Simulation summary

With PBEsol, quasi-harmonic to first order, at constant pressure, we obtain for Ti2BN in #63 a heat capacity at constant pressure at 300 K by PBEsol of 71.6 J/(mol K).